First-principles data

ScGeSbTe4 (Pnma, no. 62) (temperature: 900, bands: hse06, carriers: holes, doping: 19) was studied in AMSET without the carriers' screening of phonons (r2SCAN's bands fitted to HSE06's, with spin-orbit coupling), where its μ_h (AMSET, 900 K) equals 39 cm² V⁻¹ s⁻¹, its AMSET-calculated p-type mobility at 900 K along the axis with the second-highest mobility equals 34 cm² V⁻¹ s⁻¹, its fraction of hole scattering due to polar phonons in the pure crystal at 900 K equals 93 %, its polar optical phonon scattering rate of holes in the pure crystal at 900 K equals 121.5 per ps, its AMSET-calculated mobility at 900 K for a hole concentration of 10¹⁹ cm⁻³ equals 37 cm² V⁻¹ s⁻¹ and its electrical conductivity σ computed with AMSET for 10¹⁹ cm⁻³ hole doping at 900 K equals 67 S/cm. Ag3AuIn2Ga2Te8 (P2, no. 3) was studied in AMSET without the carriers' screening of phonons (r2SCAN's bands fitted to HSE06's, with spin-orbit coupling), where its μ_h (AMSET, 900 K) equals 29 cm² V⁻¹ s⁻¹, its p-type PF_max (AMSET, 900 K) equals 16.1 μW/(cm K²), its S (AMSET, p = 10¹⁹ cm⁻³, T = 900 K) equals 396 uV/K, its dimensionless figure of merit at 900 K, optimized over hole concentration, for an assumed phonon thermal conductivity equals 0.94, its AMSET-calculated p-type mobility at 900 K along the axis with the second-highest mobility equals 29 cm² V⁻¹ s⁻¹ and its polar optical phonon scattering rate of holes in the pure crystal at 900 K equals 93.8 per ps.